Simulation summary

We ran DFT (PBEsol) on rhombohedral CoPd2Pt [R3m] (remark: another spin order may be lower) and found that its total magnetic moment is 2.92 μB per formula unit.

We ran HSEsol on hexagonal La4MnOS6 [P63mc] (remark: not the ground state) and found that its total magnetic moment is 5.00 μB per formula unit.